Simulation summary

Task: estimate the r2SCAN+D3 result for amorphous Ge14As7S60.8Se18.2 (remark: a learned potential made the glass).
Answer: formation energy -0.092 eV/atom

Task: estimate the DFT-r2SCAN result for PdSb2 (palladium diantimonide) (space group No. 205).
Answer: bulk modulus 96 GPa

Task: estimate the DFT-HSE06 result for the (001) surface of PaCl4 (protactinium tetrachloride) (space group No. 141) (5.6 Å thick film).
Answer: surface ionization energy 5.9 eV

Task: estimate the DFT-r2SCAN result for Ti5MoIn2 (space group No. 139).
Answer: states at the Fermi level per eV per atom of its element (Ti 3d) 0.74, states at the Fermi level per eV per atom of its element (Mo 4d) 0.19, states at the Fermi level per eV per atom of its element (In 5s) 0.008 and states at the Fermi level per eV per atom of its element (In 5p) 0.23